When B on Si's site in beta-MoSi2 (P6222) is calculated with HSE06, the (0/-) level relative to the valence band maximum is 0.00 eV and the (0/-) level's depth below the conduction band minimum is 0.54 eV.

We ran r2SCAN+rVV10 on WRbCsS₄ (P2₁/m) and found that its energy above the hull (EAH) is 5 meV atom⁻¹, its cohesive energy is 4.38 eV atom⁻¹, its density is 4.00 g/cm³ and its formation energy per atom including spin-orbit coupling is -1.180 eV atom⁻¹.

We ran r2SCAN on the (101) surface of BeSr₂Si₂O₇ (P4₂/mnm) and found that its surface ionization potential (IP) is 6.37 eV.

When KrF₂(112) (I4/mmm) on a BaSnO₃(110) (Pm3̄m) substrate is calculated with r2SCAN+rVV10, the W_sep is 2.38 J/m^2, the shortest film–substrate distance is 1.95 Å and the dipole-induced potential shift at the interface is 1.16 eV.